Nb3GeC (Cmcm) (wavelength: 633, thickness: 10) was studied in DFT (PBEsol), where its minimum plasma energy over polarizations equals 2.82 eV, its R(633 nm) equals 57 %, its plasmonic quality factor −ε1/ε2 at 633 nm equals 0.00, its L* value equals 79, its color coordinate a* equals 1 and its colour coordinate b* equals 4.